DFT results

formula	space group	case	method	remark	result
Y2Se3	Fddd	calcium-on-yttrium substitution, 16g (0.12, 0.12, 0.38)	r2SCAN+rVV10 with HSE06 band edges	-	charge-state transition level (0/-) referenced to the VBM 0.04 eV; charge-state transition level (0/-) under the CBM 2.03 eV
Ta2Pd3Se8	Pbam	N on Se's site, site 4g at 0.03 0.84 0	hybrid DFT (HSE06)	-	charge-state transition level (+/-) referenced to the VBM 0.46 eV; charge-state transition level (+/-) under the CBM 0.77 eV
rock salt BaSe	-	interstitial hydrogen atom	r2SCAN+rVV10 with HSE06 band edges	-	charge-state transition level (+/-) referenced to the VBM 1.66 eV; charge-state transition level (+/-) under the CBM 1.15 eV
BaPdS2O8	C2/m	oxygen vacancy, on the 8j site with fractional coordinates 0.0, 0.26, 0.31	r2SCAN with HSE06 band edges	further charges may be stable	charge-state transition level (0/-) referenced to the VBM 2.89 eV; charge-state transition level (0/-) under the CBM 0.44 eV
AlCd2AgTe4	I-42m	magnesium-on-aluminum substitution	r2SCAN+rVV10 with HSE06 band edges	-	charge-state transition level (0/-) referenced to the VBM 0.07 eV; charge-state transition level (0/-) under the CBM 1.76 eV
GaPt2Zr2Sb	I-42d	interstitial hydrogen atom	hybrid DFT (HSE06)	-	charge-state transition level (+/-) referenced to the VBM 0.96 eV; charge-state transition level (+/-) under the CBM 0.44 eV
2H-MoS2	P63/mmc	interstitial K	hybrid DFT (HSE06)	-	charge-state transition level (+/0) referenced to the VBM 1.36 eV; charge-state transition level (+/0) under the CBM 0.09 eV
TlKO2	R-3m	magnesium-on-thallium substitution	r2SCAN with HSE06 band edges	further charges may be stable	charge-state transition level (0/-) referenced to the VBM 0.87 eV; charge-state transition level (0/-) under the CBM 1.21 eV
stannite Cu2CdGeSe4	I-42m	Tm on Cd's site	hybrid DFT (HSE06)	4f levels left out	charge-state transition level (+/0) referenced to the VBM 0.85 eV; charge-state transition level (+/0) under the CBM 0.00 eV
two-layer pseudowollastonite (CaSiO3)	-	carbon-on-oxygen substitution, 8f site, fractional coordinates 0.11, 0.31, 0.75	r2SCAN with HSE06 band edges	further charges may be stable	charge-state transition level (+/0) referenced to the VBM 3.10 eV; charge-state transition level (+/0) under the CBM 3.44 eV; charge-state transition level (0/-) referenced to the VBM 3.83 eV; charge-state transition level (0/-) under the CBM 2.71 eV; charge-state transition level (-/2-) referenced to the VBM 4.65 eV; charge-state transition level (-/2-) under the CBM 1.89 eV
LaV2O9I	Pbcm	molybdenum-on-vanadium substitution, Wyckoff 4d, x = 0.18, y = 0.77, z = 0.25	DD-RSH-CAM	-	charge-state transition level (+/0) referenced to the VBM 3.13 eV; charge-state transition level (+/0) under the CBM 2.18 eV
Ba3P2O8	R-3m	native oxygen interstitial	hybrid DFT (HSE06)	-	charge-state transition level (2+/+) referenced to the VBM 0.55 eV; charge-state transition level (2+/+) under the CBM 6.45 eV; charge-state transition level (+/0) referenced to the VBM 0.96 eV; charge-state transition level (+/0) under the CBM 6.04 eV; charge-state transition level (0/-) referenced to the VBM 3.36 eV; charge-state transition level (0/-) under the CBM 3.64 eV
Si	-	selenium–tellurium defect pair (Se_Si–Te_Si)	DFT (r2SCAN)	-	charge-state transition level (2+/+) referenced to the VBM 0.43 eV; charge-state transition level (+/0) referenced to the VBM 0.70 eV
SnTiO3	P2_1/m	vanadium-on-titanium substitution	hybrid DFT (HSE06)	-	charge-state transition level (+/0) referenced to the VBM 0.60 eV; charge-state transition level (+/0) under the CBM 2.49 eV; charge-state transition level (0/-) referenced to the VBM 1.77 eV; charge-state transition level (0/-) under the CBM 1.32 eV; charge-state transition level (-/2-) referenced to the VBM 2.69 eV; charge-state transition level (-/2-) under the CBM 0.40 eV
In2BaO4	P2_1/m	native oxygen interstitial	r2SCAN with HSE06 band edges	-	charge-state transition level (2+/+) referenced to the VBM 0.71 eV; charge-state transition level (2+/+) under the CBM 2.99 eV; charge-state transition level (+/0) referenced to the VBM 0.74 eV; charge-state transition level (+/0) under the CBM 2.96 eV; charge-state transition level (0/-) referenced to the VBM 2.24 eV; charge-state transition level (0/-) under the CBM 1.46 eV
Mg3SeS2	Immm	native selenium interstitial	r2SCAN with HSE06 band edges	-	charge-state transition level (2+/+) referenced to the VBM 0.35 eV; charge-state transition level (2+/+) under the CBM 2.88 eV; charge-state transition level (+/0) referenced to the VBM 0.44 eV; charge-state transition level (+/0) under the CBM 2.78 eV
YCaLiBr6	P-31c	calcium-on-yttrium antisite defect	r2SCAN+rVV10 with HSE06 band edges	further charges may be stable	charge-state transition level (0/-) referenced to the VBM 1.35 eV; charge-state transition level (0/-) under the CBM 3.86 eV
Cu3N	Pm-3m	O on N's site	hybrid DFT (HSE06)	-	charge-state transition level (+/0) referenced to the VBM 0.85 eV; charge-state transition level (+/0) under the CBM 0.02 eV
baddeleyite-type HfO2	-	lanthanum–sulfur defect pair (La_Hf–S_O)	hybrid DFT (HSE06)	the host may rearrange around La_Hf–S_O(+7); La_Hf–S_O(+7) may not be converged; La_Hf–S_O(+5) may not be converged; the host may rearrange around La_Hf–S_O(+5); a level of La_Hf–S_O may be missing	charge-state transition level (7+/5+) referenced to the VBM 0.23 eV; charge-state transition level (7+/5+) under the CBM 5.46 eV
glassy O63.64La18.18Hf18.18	-	native oxygen interstitial, mean across sites	hybrid DFT (HSE06)	this method failed its lab check; a learned potential made the glass	charge-state transition level (0/2-) referenced to the VBM 1.75 eV; charge-state transition level (0/2-) under the CBM 3.58 eV
Rb2CuTaSe4	Fddd	interstitial H	r2SCAN+rVV10 with HSE06 band edges	-	charge-state transition level (0/-) referenced to the VBM 1.51 eV; charge-state transition level (0/-) under the CBM 1.40 eV
Cs2HfF6	P-3m1	F vacancy	hybrid DFT (HSE06)	-	charge-state transition level (+/0) referenced to the VBM 7.33 eV; charge-state transition level (+/0) under the CBM 2.24 eV; charge-state transition level (0/-) referenced to the VBM 8.85 eV; charge-state transition level (0/-) under the CBM 0.73 eV
Mg2ZnSe2S	Cmc21	Mg on Zn's site	r2SCAN with HSE06 band edges	-	charge-state transition level (+/0) referenced to the VBM 0.08 eV; charge-state transition level (+/0) under the CBM 3.45 eV
BeCd4S5	I-4	native cadmium interstitial	DD-RSH-CAM	further charges may be stable	charge-state transition level (2+/+) referenced to the VBM 2.64 eV; charge-state transition level (2+/+) under the CBM 0.50 eV; charge-state transition level (+/0) referenced to the VBM 2.79 eV; charge-state transition level (+/0) under the CBM 0.35 eV